At the DFT-r2SCAN level, CsThAu₄ (P6/mmm) shows a total magnetic moment per atom of 0.0 μB per atom.
At the DFT-PBE level, Li₁₁Mn₂O₇ (P1) shows a total magnetic moment per atom of 0.0 μB per atom.
According to r²SCAN+rVV10, CuSnNbS₅ (P2₁/m) has a total magnetic moment per atom of 0.0 μB per atom.
At the DFT-r2SCAN level, SrCrAs (P6₃/mmc) shows a total magnetic moment per atom of 0.0 μB per atom.
At the HSEsol level, CsBaBr3 (R-3) shows a total magnetic moment per atom of 0.0 μB per atom.
At the r²SCAN+rVV10 level, Pb₂GaO₃Br (P3) shows a total magnetic moment per atom of 0.0 μB per atom.
At the DFT-r2SCAN level, ScNbGaC (P6₃mc) shows a total magnetic moment per atom of 0.0 μB per atom.
According to r²SCAN+rVV10, O-phase Ti₂NbAl has a total magnetic moment per atom of 0.0 μB per atom.
According to optB86b-vdW, CdHSI (Pmn2₁) has a total magnetic moment per atom of 0.0 μB per atom.
At the r²SCAN+U level, CoBrF (I2₁2₁2₁) shows a total magnetic moment per atom of 0.0 μB per atom.
At the DFT-r2SCAN level, NaRhS₂ (R-3m) shows a total magnetic moment per atom of 0.0 μB per atom.
According to DFT-r2SCAN, EuRh₂P₂ (I4/mmm) has a total magnetic moment per atom of 0.0 μB per atom.
According to DFT-PBE, Mn2Fe2Co3Ni (P4/mmm) has a total magnetic moment per atom of 2.3 μB per atom.
At the r²SCAN+rVV10 level, BaZnSiS₄ (Ama2) shows a total magnetic moment per atom of 0.0 μB per atom.
According to r²SCAN+D4, TaOI₂ (C2/m) has a total magnetic moment per atom of 0.0 μB per atom.
At the DFT-r2SCAN level, ordered ScSe₀.₇₅S₀.₂₅ (R-3m) shows a total magnetic moment per atom of 0.0 μB per atom.
According to HSE06+D3, BiZnO₂Cl (P2₁) has a total magnetic moment per atom of 0.0 μB per atom.
At the DFT-PBE level, Y3Rh8B8 (C222) shows a total magnetic moment per atom of 0.0 μB per atom.
At the r²SCAN+rVV10 level, Ca₃GaAs₃ (Pnma) shows a total magnetic moment per atom of 0.0 μB per atom.
At the r²SCAN+U level, Tl₃CoO₆ (Cmc2₁) shows a total magnetic moment per atom of 0.0 μB per atom.
According to r²SCAN+U, 2H-strontium nickelate has a total magnetic moment per atom of 0.0 μB per atom.
According to DFT-r2SCAN, YCuAs₂ (P2₁/m) has a total magnetic moment per atom of 0.0 μB per atom.
According to r²SCAN+rVV10, Bi4O7 (P21) has a total magnetic moment per atom of 0.0 μB per atom.
According to DFT-r2SCAN, O4-LiCoO2 (P63mc) has a total magnetic moment per atom of 0.0 μB per atom.
According to DFT-PBEsol, the (111) facet of L12-ordered Fe₃Pt (4.2 Å thick film) has a total magnetic moment per atom of 2.2 μB per atom.
According to r²SCAN+U, K₃Co₄O₈ (P4mm) has a total magnetic moment per atom of 0.0 μB per atom.
At the DFT-HSE06 level, ZnAl2TiN4 (R3m) shows a total magnetic moment per atom of 0.0 μB per atom.
According to DFT-r2SCAN, KCu₂F₆ (Ima2) has a total magnetic moment per atom of 0.0 μB per atom.
According to r²SCAN+rVV10, BaAl2TeI6 (P1) has a total magnetic moment per atom of 0.0 μB per atom.
According to DFT-PBEsol, LaPdAs (P6₃/mmc) has a total magnetic moment per atom of 0.0 μB per atom.
According to r²SCAN+rVV10, TiSnF₈ (P2/c) has a total magnetic moment per atom of 0.0 μB per atom.
At the r²SCAN+rVV10 level, NaTaKr₂F₆ (Fm-3m) shows a total magnetic moment per atom of 0.0 μB per atom.